LaPdSn3 [Cmmm, No. 65]
functional: DFT (r2SCAN)
interband ε2 (0.5 eV): 31
interband ε2 (0.75 eV): 28
interband ε2 (1 eV): 31
interband ε2 (1.25 eV): 29
interband ε2 (1.5 eV): 26
interband ε2 (2 eV): 20

HoGa6 [P4/nbm, No. 125]
functional: DFT (r2SCAN)
interband ε2 (3 eV): 29
interband ε2 (5 eV): 6.1

Tl4TeSe2 [Cmcm, No. 63]
functional: r²SCAN+rVV10
interband ε2 (0.5 eV): 14
interband ε2 (0.75 eV): 10
interband ε2 (1 eV): 9.2
interband ε2 (1.25 eV): 12
interband ε2 (1.5 eV): 11
interband ε2 (2 eV): 9.0

Sr3Ga4Sn4 [Immm]
functional: DFT (r2SCAN)
interband ε2 (0.5 eV): 43
interband ε2 (0.75 eV): 25
interband ε2 (1 eV): 22
interband ε2 (1.25 eV): 16
interband ε2 (1.5 eV): 15
interband ε2 (2 eV): 21

TaMoFe [P4/nmm, No. 129]
functional: DFT (r2SCAN)
interband ε2 (0.5 eV): 78
interband ε2 (0.75 eV): 68
interband ε2 (1 eV): 51
interband ε2 (1.25 eV): 43
interband ε2 (1.5 eV): 31
interband ε2 (2 eV): 29

Co8Cu [I4/mmm, No. 139]
functional: DFT (r2SCAN)
interband ε2 (3 eV): 15
interband ε2 (5 eV): 4.4

WNiRhIr [I-4m2]
functional: DFT (r2SCAN)
interband ε2 (3 eV): 40
interband ε2 (5 eV): 8.7

HoAl [Pbcm, No. 57]
functional: DFT (r2SCAN)
interband ε2 (0.5 eV): 67
interband ε2 (0.75 eV): 48
interband ε2 (1 eV): 42
interband ε2 (1.25 eV): 31
interband ε2 (1.5 eV): 30
interband ε2 (2 eV): 19

Sr2Ga7Ge [P-4m2, No. 115]
functional: DFT (r2SCAN)
interband ε2 (0.5 eV): 32
interband ε2 (0.75 eV): 30
interband ε2 (1 eV): 25
interband ε2 (1.25 eV): 24
interband ε2 (1.5 eV): 22
interband ε2 (2 eV): 24

BaSrMg2In2 [P-3m1]
functional: DFT (r2SCAN)
interband ε2 (0.5 eV): 36
interband ε2 (0.75 eV): 45
interband ε2 (1 eV): 27
interband ε2 (1.25 eV): 16
interband ε2 (1.5 eV): 17
interband ε2 (2 eV): 14

CsCl-type LuAu
functional: DFT (r2SCAN)
interband ε2 (0.5 eV): 34
interband ε2 (0.75 eV): 46
interband ε2 (1 eV): 35
interband ε2 (1.25 eV): 13
interband ε2 (1.5 eV): 6.6
interband ε2 (2 eV): 4.3

MgCu2In2 [P-3m1]
functional: DFT (r2SCAN)
interband ε2 (0.5 eV): 24
interband ε2 (0.75 eV): 8.6
interband ε2 (1 eV): 6.7
interband ε2 (1.25 eV): 12
interband ε2 (1.5 eV): 19
interband ε2 (2 eV): 35